Q: What does r2SCAN give for Nd$_4$Si$_2$O$_7$S$_3$ [#141]?
A: The volume of the conventional unit cell is 2031 Å³ and the number of formula units Z is 8.